DFT results

Sr3CaIrO6 in R-3c by r2SCAN meta-GGA => heat capacity at constant pressure (T = 300 K) 239 J/(mol K), mass-specific heat capacity at 300 K 0.405 J/(g K), electronic heat capacity 3 J/(mol K)
Sc5Ni4Ir in #123 by r2SCAN meta-GGA => E_above_hull 11 meV atom⁻¹, cohesive energy Ec 5.19 eV atom⁻¹, DOS(EF) 0.57 per eV per atom, bare electronic specific heat coefficient γ 13.3 mJ/(mol K²), ρ_calc 6.85 g cm⁻³, E_form (SOC) -0.595 eV atom⁻¹
Fe5Ge3 in #140 by PBEsol+DMFT => γ 149.28 mJ/(mol K²)
ScTaP in #62 by r2SCAN meta-GGA => E_above_hull 47 meV atom⁻¹, cohesive energy Ec 6.21 eV atom⁻¹, DOS(EF) 0.39 per eV per atom, bare electronic specific heat coefficient γ 2.73 mJ/(mol K²), ρ_calc 8.40 g cm⁻³, E_form (SOC) -1.084 eV atom⁻¹
Y2RhIrSi2 in #26 by r2SCAN meta-GGA => E_above_hull 0.0 meV atom⁻¹, cohesive energy Ec 6.15 eV atom⁻¹, DOS(EF) 0.36 per eV per atom, bare electronic specific heat coefficient γ 5.10 mJ/(mol K²), ρ_calc 8.16 g cm⁻³, E_form (SOC) -1.128 eV atom⁻¹
VSi2 in #180 by a learned potential, quasi-harmonic to first order, at constant pressure, on a structure that the potential relaxed and DFT didn't => Cp at 300 K (MLIP) 63.3 J/(mol K); vs observed: heat capacity 15.379 cal/(mol K) (298 K)
ScRu2GeP in #107, on the lattice of LaRu2GeP by PBEsol+DMFT => γ 5.090 mJ/(mol K²)
Gd4Ru6O19 in I23 by r2SCAN meta-GGA => CV at 50 K 96 J/(mol K), CV at 100 K 226 J/(mol K), CV at 200 K 435 J/(mol K), CV at 298 K 551 J/(mol K), CV at 600 K 670 J/(mol K), CV at 1000 K 702 J/(mol K)
BaMg2PdGa in #123 by r2SCAN meta-GGA => E_above_hull 99 meV atom⁻¹, cohesive energy Ec 2.89 eV atom⁻¹, DOS(EF) 0.31 per eV per atom, bare electronic specific heat coefficient γ 3.70 mJ/(mol K²), ρ_calc 4.70 g cm⁻³
MoRuP2 in #194 by r2SCAN meta-GGA => E_above_hull 95 meV atom⁻¹, cohesive energy Ec 5.25 eV atom⁻¹, DOS(EF) 0.40 per eV per atom, bare electronic specific heat coefficient γ 3.76 mJ/(mol K²), ρ_calc 7.54 g cm⁻³
PtPdTe3S in #8 by PBEsol+DMFT => γ 7.374 mJ/(mol K²)
Y2Cr2In in Cmmm by PBEsol+DMFT => γ 17.490 mJ/(mol K²)
Li2Sr3 in #136 by r2SCAN meta-GGA => cohesive energy Ec 1.71 eV atom⁻¹, DOS(EF) 0.75 per eV per atom, bare electronic specific heat coefficient γ 8.90 mJ/(mol K²), ρ_calc 2.16 g cm⁻³
Sc3O2F5 in Pnma by r2SCAN meta-GGA => vibrational entropy at 50 K 6 J/(mol K), vibrational entropy at 100 K 34 J/(mol K), vibrational entropy at 200 K 113 J/(mol K), vibrational entropy at 298 K 185 J/(mol K), vibrational entropy at 600 K 338 J/(mol K), vibrational entropy at 1000 K 461 J/(mol K)
Ni3AuO in #221 by r2SCAN meta-GGA => E_above_hull 209 meV atom⁻¹, cohesive energy Ec 4.30 eV atom⁻¹, DOS(EF) 0.57 per eV per atom, bare electronic specific heat coefficient γ 6.75 mJ/(mol K²), ρ_calc 11.19 g cm⁻³, E_form (SOC) -0.264 eV atom⁻¹
NbWSnP in Imm2 by PBEsol+DMFT => γ 2.624 mJ/(mol K²)